| crystal | space group | theory | result |
|---|---|---|---|
| VMo2NiSi2 | Pmma | DFT-PBE | unit-cell volume (12 atoms) 162.1 Å³ |
| Li4Ca2MgSi2N6 | C2/m | DFT-r2SCAN | cell volume 320.4 Å³; number of formula units Z 2; volume per atom 10.68 Å³ |
| Nb5Ge3 | I4/mcm | PET-MAD-S 1.6 (machine-learned potential) | unit cell volume 539.1 Å³; number of formula units Z 4; volume per atom 16.85 Å³ |
| SrLa2TiO6 | R-3 | SevenNet-l3i5 (machine-learned potential) | unit cell volume (hexagonal axes, Z = 3) 452.9 Å³ |
| Cs2TlGaF6 | Fm-3m | DFT-PBE | unit-cell volume (Z = 4) 817.2 Å³; volume per atom 20.43 Å³ |
| In4BAs2PSb2 | Cm | vdW-DF2 | volume of the conventional unit cell 603.4 Å³; number of formula units Z 2 |
| TiV3O8 | Pm | DFT-PBEsol | volume of the unit cell (Z = 1) 189.1 Å³; volume per atom 15.76 Å³ |
| Fe2Co3Ge | P-3m1 | DFT-PBEsol | cell volume (6 atoms) 66.92 Å³ |
| Cd4MgZnSe2Te4 | P3m1 | PET-OMAD-S (machine-learned potential) | cell volume V (12 atoms) 369.3 Å³; volume per atom 30.77 Å³ |
| Ba2Rh4InSn | P-3m1 | DFT-r2SCAN | unit cell volume 204.6 Å³; number of atoms in the cell 8 |
| SiPb | Fm-3m | CHGNet 0.3.0 (machine-learned potential) | volume of the unit cell 212.7 Å³; number of formula units Z 4 |
| Mg3CdTe4 | P-43m | PET-OMat-S (machine-learned potential) | cell volume V (8 atoms) 280.0 Å³ |
| TiRu2Si | Fm-3m | MS-B86bl | cell volume 212.7 Å³; number of atoms in the cell 16 |
| CuZnAl4 | I41/amd | DFT-r2SCAN | unit cell volume (Z = 4) 393.8 Å³; volume per atom 16.41 Å³ |
| Ag2In2SeSTe2 | C2 | DFT-PBEsol | conventional cell volume 464.0 Å³; number of formula units Z 2 |
| ScAl3N4 | Pm | SCAN+rVV10 | volume of the unit cell 90.03 Å³; number of formula units Z 1 |
| InTi4NiSe8 | F-43m | DFT-PBEsol | unit cell volume (Z = 4) 1174 Å³ |
| Zn2AlIn2MnS8 | C2/m | DFT-PBEsol | cell volume (28 atoms) 543.2 Å³ |
| PdNiGe | P4/nmm | rev-vdW-DF2 | unit cell volume 83.48 Å³; number of atoms in the cell 6 |
| CdBe4S3Se2 | R3m | MACE-MPA-0 (machine-learned potential) | volume of the conventional unit cell (hexagonal axes) 535.8 Å³; number of atoms in the cell 30 |
| HfRh4In2Si | P4/mmm | DFT-r2SCAN | conventional cell volume 125.1 Å³; number of formula units Z 1 |
| BaBi2O4 | Fd-3m | DFT-PBEsol | unit cell volume (56 atoms) 1081 Å³; volume per atom 19.29 Å³ |
| PdAu2In4 | R-3m | DFT-HSE06 | volume of the unit cell (hexagonal axes, 21 atoms) 471.6 Å³ |
| Tl2In3Re5O20 | C2/c | DFT-r2SCAN | conventional cell volume (Z = 4) 2140 Å³; volume per atom 17.83 Å³ |
| HfTa3Ga2N2 | P3m1 | DFT-r2SCAN | unit cell volume 112.1 Å³; number of formula units Z 1 |
| Cd3ZnS4 | Amm2 | DFT-PBEsol | volume of the unit cell 371.8 Å³; number of atoms in the cell 16 |
| Al3GaP4 | P-43m | PET-OMat-S (machine-learned potential) | unit cell volume (8 atoms) 167.1 Å³; volume per atom 20.88 Å³ |
| Au3Al | I4/mmm | r2SCAN-L | unit-cell volume 137.1 Å³; number of formula units Z 2; volume per atom 17.14 Å³ |
| KFePdF6 | Pmma | r2SCAN+U | volume of the conventional unit cell (18 atoms) 271.1 Å³ |
| In2Se | I4_1/amd | r2SCAN+rVV10 | volume of the conventional unit cell 296.2 Å³; number of formula units Z 4 |
| CaLa7Bi7TeO32 | P2 | DFT-r2SCAN | volume of the conventional unit cell (48 atoms) 702.2 Å³ |
| BaCuSbTe3 | P2_1/m | MACE-MPA-0 (machine-learned potential) | unit cell volume (Z = 2) 407.1 Å³; volume per atom 33.93 Å³ |